Calculated properties

Q: What does PBEsol give for wurtzite MgSe (space group P63mc)?
A: The unit cell volume is 104.6 Å³, the number of atoms in the cell is 4 and the volume per atom is 26.16 Å³.

Task: estimate the r²SCAN+U result for rhombohedral Ba$_4$Mo$_2$ReO$_{12}$ (space group R$\bar{3}$m, #166).
Answer: unit cell volume (hexagonal axes, 57 atoms) 791.2 Å³

Task: estimate the CHGNet 0.3.0 (machine-learned potential) result for monoclinic SiGe (space group Cc, #9).
Answer: cell volume V 706.6 Å³ and number of atoms in the cell 32

Task: estimate the r²SCAN+rVV10 result for tetragonal cobalt(II) selenide (CoSe) (space group P4$_2$/mnm, #136).
Answer: cell volume V (Z = 4) 172.0 Å³